First-principles data

According to DFT (LDA), InAl4P5 [R3m] has a volume of the unit cell (hexagonal axes) of 630.9 Å³ and a number of atoms in the cell of 30.

According to r²SCAN+D3(BJ), Ti6Bi2P [P-62m] has a conventional cell volume of 160.2 Å³, a number of atoms in the cell of 9 and a volume per atom of 17.79 Å³.

At the r²SCAN+rVV10 level, rock-salt MnTe [Fm-3m] shows a conventional cell volume (8 atoms) of 195.4 Å³.

At the DFT (r2SCAN) level, SrNi7Al8 [R-3m] shows a cell volume (hexagonal axes) of 683.0 Å³ and a number of atoms in the cell of 48.

According to DFT (r2SCAN), Co2Ni3 [R-3m] has a conventional cell volume (hexagonal axes) of 158.6 Å³ and a number of formula units Z of 3.

According to DFT (r2SCAN), InAlNSb [P3m1] has a cell volume of 161.7 Å³ and a number of formula units Z of 2.

At the DFT (r2SCAN) level, Ta3O7Br [Cmcm] shows a conventional cell volume of 672.3 Å³, a number of atoms in the cell of 44 and a volume per atom of 15.28 Å³.

At the DFT (PBEsol) level, Ni4BC [I422] shows a unit cell volume (12 atoms) of 100.9 Å³.

At the DFT (r2SCAN) level, Ti3Pt3ZnSb2 [Imm2] shows a unit-cell volume of 344.2 Å³, a number of formula units Z of 2 and a volume per atom of 19.12 Å³.

At the DFT (r2SCAN) level, trigonal tellurium shows a unit cell volume of 108.5 Å³ and a number of atoms in the cell of 3.

At the DFT (r2SCAN) level, rock-salt CdS [Fm-3m] shows a conventional cell volume (8 atoms) of 162.2 Å³.

According to DFT (r2SCAN), Zr8W [I4/mmm] has a unit cell volume (18 atoms) of 399.6 Å³ and a volume per atom of 22.20 Å³.